{"formula": "Tl₂InGaTe₄", "sg": "I4̄2m", "case": "temperature: 600, bands: hse06, carriers: electrons, doping: 19", "xc": "AMSET without the carriers' screening of phonons (r2SCAN's bands fitted to HSE06's, with spin-orbit coupling)", "Seebeck coefficient calculated with AMSET at 600 K and an electron concentration of 10¹⁹ cm⁻³ [uV/K]": -412, "peak n-type thermoelectric power factor S²σ at 600 K from AMSET [μW/(cm K²)]": 18.4, "AMSET-calculated best-axis power factor (PF) at 600 K, maximized over electron concentration [μW/(cm K²)]": 24.8, "AMSET peak σS² along the most favourable axis divided by σS² along the least favourable axis at equal n-type doping and 600 K": 1.6, "maximum n-type thermoelectric figure of merit at 600 K for an assumed κL": 0.70}
{"formula": "GaAlTe₃", "sg": "Cc", "xc": "AMSET without the carriers' screening of phonons (r2SCAN's bands fitted to HSE06's, with spin-orbit coupling)", "Seebeck coefficient calculated with AMSET at 600 K and an electron concentration of 10¹⁹ cm⁻³ [uV/K]": -271, "intrinsic electron–polar-phonon scattering rate at 600 K [per ps]": 62.6, "fraction of electron scattering due to polar phonons in the pure crystal at 600 K [%]": 90, "σ (AMSET, ne = 10¹⁹ cm⁻³, T = 600 K) [S/cm]": 109}
{"formula": "ordered Mg₀.₂₅Hg₀.₇₅As₄", "sg": "P1̄", "xc": "AMSET without the carriers' screening of phonons (r2SCAN's bands fitted to HSE06's, with spin-orbit coupling)", "Seebeck coefficient calculated with AMSET at 600 K and an electron concentration of 10¹⁹ cm⁻³ [uV/K]": -388, "intrinsic electron–polar-phonon scattering rate at 600 K [per ps]": 71.2}